Simulation summary

MgCdZn2Se4 in I-42m, electrons by r2SCAN + SOC → thermoelectric power at 900 K and a carrier density of 1e+18 cm⁻³ -399 uV/K, thermoelectric power at 900 K and a carrier density of 1e+19 cm⁻³ -210 uV/K, thermoelectric power at 900 K and a carrier density of 1e+20 cm⁻³ -73 uV/K
monoclinic SrTeSe2 in Pm, No. 6, free holes by HSE06 + SOC → thermoelectric power at 900 K and a carrier density of 1e+18 cm⁻³ 329 uV/K, thermoelectric power at 900 K and a carrier density of 1e+19 cm⁻³ 423 uV/K, thermoelectric power at 900 K and a carrier density of 1e+20 cm⁻³ 242 uV/K, thermoelectric power at 900 K and a carrier density of 1e+21 cm⁻³ 97 uV/K
elpasolite (dipotassium sodium hexafluoroaluminate), conduction-band electrons by HSE06 + SOC → thermoelectric power at 900 K and a carrier density of 1e+18 cm⁻³ -555 uV/K, thermoelectric power at 900 K and a carrier density of 1e+19 cm⁻³ -358 uV/K, thermoelectric power at 900 K and a carrier density of 1e+20 cm⁻³ -173 uV/K
cubic spinel germanium(IV) nitride, conduction-band electrons by r2SCAN + SOC → thermoelectric power at 900 K and a carrier density of 1e+18 cm⁻³ -628 uV/K, thermoelectric power at 900 K and a carrier density of 1e+19 cm⁻³ -430 uV/K, thermoelectric power at 900 K and a carrier density of 1e+20 cm⁻³ -239 uV/K, thermoelectric power at 900 K and a carrier density of 1e+21 cm⁻³ -83 uV/K
rhombohedral In2SeS in R3m, No. 160, free holes by r2SCAN + SOC (remark: The undoped crystal's own electrons and holes change the coefficient by 10 μV/K or more up to 10¹⁸ per cm³ at 300 K, up to 10¹⁹ at 600 K and up to 10²⁰ at 900 K, and the second set's often at heavier doping and lower temperature too. Those values, of which some even have their sign reversed, hang on the gap, and on giving electrons and holes the same relaxation time. r2SCAN usually makes a gap too narrow. HSE06 gives these bands a gap of 0.49 eV) → thermoelectric power at 900 K and a carrier density of 1e+18 cm⁻³ -52 uV/K, thermoelectric power at 900 K and a carrier density of 1e+19 cm⁻³ 7 uV/K, thermoelectric power at 900 K and a carrier density of 1e+20 cm⁻³ 196 uV/K, thermoelectric power at 900 K and a carrier density of 1e+21 cm⁻³ 88 uV/K
Mg3MoO6 in R-3, electrons by r2SCAN + SOC → thermoelectric power at 900 K and a carrier density of 1e+18 cm⁻³ -852 uV/K, thermoelectric power at 900 K and a carrier density of 1e+19 cm⁻³ -653 uV/K, thermoelectric power at 900 K and a carrier density of 1e+20 cm⁻³ -455 uV/K, thermoelectric power at 900 K and a carrier density of 1e+21 cm⁻³ -256 uV/K
orthorhombic Y3AlO6 in Cmc21, No. 36, free holes by HSE06 + SOC → thermoelectric power at 900 K and a carrier density of 1e+18 cm⁻³ 753 uV/K, thermoelectric power at 900 K and a carrier density of 1e+19 cm⁻³ 554 uV/K, thermoelectric power at 900 K and a carrier density of 1e+20 cm⁻³ 356 uV/K, thermoelectric power at 900 K and a carrier density of 1e+21 cm⁻³ 162 uV/K
trigonal CaPdTeO6 in P-31c, No. 163, free holes by r2SCAN + SOC (remark: The holes are so heavy that they may hop rather than move in bands, which the calculation assumes) → thermoelectric power at 900 K and a carrier density of 1e+18 cm⁻³ 858 uV/K, thermoelectric power at 900 K and a carrier density of 1e+19 cm⁻³ 660 uV/K, thermoelectric power at 900 K and a carrier density of 1e+20 cm⁻³ 462 uV/K, thermoelectric power at 900 K and a carrier density of 1e+21 cm⁻³ 263 uV/K
cubic VRuAs in F-43m, No. 216, free holes by HSE06 + SOC → thermoelectric power at 900 K and a carrier density of 1e+18 cm⁻³ 443 uV/K, thermoelectric power at 900 K and a carrier density of 1e+19 cm⁻³ 565 uV/K, thermoelectric power at 900 K and a carrier density of 1e+20 cm⁻³ 374 uV/K, thermoelectric power at 900 K and a carrier density of 1e+21 cm⁻³ 189 uV/K
trigonal Ag2TiF6 (silver hexafluorotitanate) in P-31m, No. 162, free holes by r2SCAN + SOC (remark: The holes are so heavy that they may hop rather than move in bands, which the calculation assumes) → thermoelectric power at 900 K and a carrier density of 1e+18 cm⁻³ 922 uV/K, thermoelectric power at 900 K and a carrier density of 1e+19 cm⁻³ 724 uV/K, thermoelectric power at 900 K and a carrier density of 1e+20 cm⁻³ 526 uV/K, thermoelectric power at 900 K and a carrier density of 1e+21 cm⁻³ 326 uV/K
MgZnO2 in P3m1, electrons by r2SCAN + SOC → thermoelectric power at 900 K and a carrier density of 1e+18 cm⁻³ -478 uV/K, thermoelectric power at 900 K and a carrier density of 1e+19 cm⁻³ -283 uV/K, thermoelectric power at 900 K and a carrier density of 1e+20 cm⁻³ -116 uV/K
Ba4Ta2WO12 in R3m, electrons by r2SCAN + SOC → thermoelectric power at 900 K and a carrier density of 1e+18 cm⁻³ -722 uV/K, thermoelectric power at 900 K and a carrier density of 1e+19 cm⁻³ -524 uV/K, thermoelectric power at 900 K and a carrier density of 1e+20 cm⁻³ -329 uV/K, thermoelectric power at 900 K and a carrier density of 1e+21 cm⁻³ -159 uV/K
orthorhombic ZnP in Pbca, No. 61, conduction-band electrons by HSE06 + SOC → thermoelectric power at 900 K and a carrier density of 1e+18 cm⁻³ -674 uV/K, thermoelectric power at 900 K and a carrier density of 1e+19 cm⁻³ -476 uV/K, thermoelectric power at 900 K and a carrier density of 1e+20 cm⁻³ -282 uV/K, thermoelectric power at 900 K and a carrier density of 1e+21 cm⁻³ -113 uV/K
YOF in P21/c, holes by r2SCAN + SOC → thermoelectric power at 900 K and a carrier density of 1e+18 cm⁻³ 862 uV/K, thermoelectric power at 900 K and a carrier density of 1e+19 cm⁻³ 663 uV/K, thermoelectric power at 900 K and a carrier density of 1e+20 cm⁻³ 465 uV/K, thermoelectric power at 900 K and a carrier density of 1e+21 cm⁻³ 266 uV/K
tetragonal MgCdZn2O4 in I-42m, No. 121, free holes by r2SCAN + SOC → thermoelectric power at 900 K and a carrier density of 1e+18 cm⁻³ 814 uV/K, thermoelectric power at 900 K and a carrier density of 1e+19 cm⁻³ 625 uV/K, thermoelectric power at 900 K and a carrier density of 1e+20 cm⁻³ 428 uV/K, thermoelectric power at 900 K and a carrier density of 1e+21 cm⁻³ 241 uV/K
orthorhombic PrBO3 (praseodymium borate) in Pnma, No. 62, free holes by r2SCAN + SOC → thermoelectric power at 900 K and a carrier density of 1e+18 cm⁻³ 768 uV/K, thermoelectric power at 900 K and a carrier density of 1e+19 cm⁻³ 569 uV/K, thermoelectric power at 900 K and a carrier density of 1e+20 cm⁻³ 372 uV/K, thermoelectric power at 900 K and a carrier density of 1e+21 cm⁻³ 180 uV/K
LaYCu2O2S2 in P4mm, electrons by r2SCAN + SOC → thermoelectric power at 900 K and a carrier density of 1e+18 cm⁻³ -611 uV/K, thermoelectric power at 900 K and a carrier density of 1e+19 cm⁻³ -416 uV/K, thermoelectric power at 900 K and a carrier density of 1e+20 cm⁻³ -237 uV/K, thermoelectric power at 900 K and a carrier density of 1e+21 cm⁻³ -101 uV/K
orthorhombic Sr2PtO3 in Immm, No. 71, conduction-band electrons by HSE06 + SOC → thermoelectric power at 900 K and a carrier density of 1e+18 cm⁻³ -712 uV/K, thermoelectric power at 900 K and a carrier density of 1e+19 cm⁻³ -514 uV/K, thermoelectric power at 900 K and a carrier density of 1e+20 cm⁻³ -316 uV/K, thermoelectric power at 900 K and a carrier density of 1e+21 cm⁻³ -120 uV/K
cubic Zr3Ni3Sb4 in I-43d, No. 220, free holes by r2SCAN + SOC (remark: The undoped crystal's own electrons and holes change the coefficient by 10 μV/K or more up to 10¹⁹ per cm³ at 600 K and up to 10²⁰ at 900 K, and the second set's often at heavier doping and lower temperature too. Those values, of which some even have their sign reversed, hang on the gap, and on giving electrons and holes the same relaxation time. HSE06 gives these bands a gap of 0.55 eV) → thermoelectric power at 900 K and a carrier density of 1e+18 cm⁻³ -156 uV/K, thermoelectric power at 900 K and a carrier density of 1e+19 cm⁻³ -81 uV/K, thermoelectric power at 900 K and a carrier density of 1e+20 cm⁻³ 307 uV/K, thermoelectric power at 900 K and a carrier density of 1e+21 cm⁻³ 189 uV/K
Rb2KScF6 in I4/m, electrons by HSE06 + SOC → thermoelectric power at 900 K and a carrier density of 1e+18 cm⁻³ -578 uV/K, thermoelectric power at 900 K and a carrier density of 1e+19 cm⁻³ -382 uV/K, thermoelectric power at 900 K and a carrier density of 1e+20 cm⁻³ -203 uV/K
monoclinic Cu2ZnSiS4 (copper zinc silicon sulfide) in Pc, No. 7, conduction-band electrons by r2SCAN + SOC → thermoelectric power at 900 K and a carrier density of 1e+18 cm⁻³ -600 uV/K, thermoelectric power at 900 K and a carrier density of 1e+19 cm⁻³ -407 uV/K, thermoelectric power at 900 K and a carrier density of 1e+20 cm⁻³ -247 uV/K, thermoelectric power at 900 K and a carrier density of 1e+21 cm⁻³ -122 uV/K
trigonal MgHgSe2 in P3m1, No. 156, free holes by r2SCAN + SOC (remark: The undoped crystal's own electrons and holes change the coefficient by 10 μV/K or more up to 10¹⁸ per cm³ at 600 K and up to 10¹⁹ at 900 K, and the second set's often at heavier doping and lower temperature too. Those values, of which some even have their sign reversed, hang on the gap, and on giving electrons and holes the same relaxation time. r2SCAN usually makes a gap too narrow. HSE06 gives these bands a gap of 1.03 eV) → thermoelectric power at 900 K and a carrier density of 1e+18 cm⁻³ -27 uV/K, thermoelectric power at 900 K and a carrier density of 1e+19 cm⁻³ 458 uV/K, thermoelectric power at 900 K and a carrier density of 1e+20 cm⁻³ 291 uV/K, thermoelectric power at 900 K and a carrier density of 1e+21 cm⁻³ 125 uV/K
monoclinic ZnSnAsP in Cc, No. 9, conduction-band electrons by HSE06 + SOC → thermoelectric power at 900 K and a carrier density of 1e+18 cm⁻³ -391 uV/K, thermoelectric power at 900 K and a carrier density of 1e+19 cm⁻³ -236 uV/K, thermoelectric power at 900 K and a carrier density of 1e+20 cm⁻³ -184 uV/K
tetragonal NdIrSi3 in I4mm, No. 107, conduction-band electrons by r2SCAN + SOC (remark: The undoped crystal's own electrons and holes change the coefficient by 10 μV/K or more up to 10²¹ per cm³ at 300 K, up to 10²¹ at 600 K and up to 10²¹ at 900 K, and the second set's often at heavier doping and lower temperature too. Those values, of which some even have their sign reversed, hang on the overlap, and on giving electrons and holes the same relaxation time. In the DFT code and without spin-orbit coupling, HSE06 gives these bands no gap) → thermoelectric power at 900 K and a carrier density of 1e+18 cm⁻³ 5 uV/K, thermoelectric power at 900 K and a carrier density of 1e+19 cm⁻³ 5 uV/K, thermoelectric power at 900 K and a carrier density of 1e+20 cm⁻³ 5 uV/K, thermoelectric power at 900 K and a carrier density of 1e+21 cm⁻³ 3 uV/K